PBEsol+DMFT run on Fe₃Ti₂Zr (P4/mmm, tetragonal) finished: electronic heat capacity coefficient = 7.056 mJ/(mol K²)